First-principles data

rhombohedral SrBi₂SnO₆ (space group #146) was studied in r²SCAN, where its calculated least direct gap with spin-orbit coupling equals 2.86 eV. trigonal Cs₃Eu₂Cl₉ (space group #164) was studied in r²SCAN+rVV10, where its band centre from the valence band top (filled shells, Cl 3p) equals -1.29 eV. the Ta₅B₆ (111)/LaSeF (10-10) contact was studied in r²SCAN+rVV10 with HSE06 band edges (remark: this method failed a lab check: a barrier's change between two metals on one substrate), where its electron barrier equals 0.60 eV and its hole barrier equals 1.85 eV. Within r²SCAN, orthorhombic SrSn (space group #63) is found to have a plasma frequency of 2.53 eV, a rms Fermi velocity of 4.93 ×10⁵ m/s, a resistivity times mean free path of 40.4 ×10⁻¹⁶ Ω m², a lowest plasma frequency of 1.73 eV, a highest plasma frequency of 3.06 eV and a resistivity times mean free path along best axis of 28.2 ×10⁻¹⁶ Ω m².